Q: What does r2SCAN+U give for Cs3TlPu2Cl9 [C2/m]?
A: The magnitude of m_s(Pu) with SOC is 4.91 μB and the total m_s (with SOC) is 10.71 μB per formula unit.

Q: What does r2SCAN meta-GGA give for Cu3Al2Se6 [I-42d]?
A: The elastic constant C11 is 57.7 GPa, the elastic constant C12 is 42.5 GPa, the elastic constant C13 is 36.6 GPa, the elastic constant C33 is 58.4 GPa, the elastic constant C44 is 20.7 GPa and the elastic constant C66 is 30.3 GPa.

Q: What does r2SCAN meta-GGA give for SrMoSe3 [Pm-3m]?
A: The DOS near E_F (about ±0.2 eV) is 0.682 states/eV per atom.

Task: estimate the r2SCAN meta-GGA result for La6Si7Br3 [Pmmn].
Answer: elastic constant C11 99.2 GPa, elastic constant C12 39.5 GPa, elastic constant C13 39.3 GPa, elastic constant C22 98.9 GPa, elastic constant C23 37.9 GPa and elastic constant C33 110 GPa

Task: estimate the r2SCAN meta-GGA result for HfPd7Au4 [P-1].
Answer: average QTAIM atomic volume of Hf 12.3 Å3, average QTAIM atomic volume of Pd 15.8 Å3 and average QTAIM atomic volume of Au 17.6 Å3

Q: What does HSE06 hybrid DFT give for AuSeO4 [P-1]?
A: The calculated minimum direct band gap is 1.11 eV, the calculated band gap with SOC is 0.98 eV and the calculated direct gap E_g,dir with spin-orbit coupling included is 1.02 eV.

Q: What does r2SCAN meta-GGA give for a Mn2VAl(111) slab [Fm-3m] (top layer half a layer of V, then Mn)?
A: The outward displacement of the outermost V atoms relative to the slab centre is -0.22 Å.

Task: estimate the HSE06+BSE result for Mg6CdO7 [Immm].
Answer: binding energy of the lowest Q = 0 exciton 0.744 eV and n_BSE(589 nm) 1.845

Task: estimate the r2SCAN meta-GGA result for CaGeO3 [C2/c] (at 300 K).
Answer: median MFP of heat-carrying phonons 19 nm, median velocity of the phonons responsible for heat conduction 3.0 km/s and κ-weighted median phonon relaxation time 6.3 ps

Task: estimate the HSE06+SOC result for hole carriers in Sr2Mg(BO3)2 [C2/m].
Answer: thermopower at 600 K for a doping level of 1e+18 cm⁻³ 730 μV/K, thermopower at 600 K for a doping level of 1e+19 cm⁻³ 532 μV/K, thermopower at 600 K for a doping level of 1e+20 cm⁻³ 335 μV/K and thermopower at 600 K for a doping level of 1e+21 cm⁻³ 149 μV/K

Task: estimate the r2SCAN+SOC result for C2H10CrN2O4 [P212121].
Answer: valence-band spin-splitting energy 0.00 meV and conduction-band spin splitting 2 meV

Q: What does r2SCAN+SOC give for ZrNiRhPd [Pmmm]?
A: The Pd orbital magnetic moment (spin quantization axis along b) is 0.006 μB.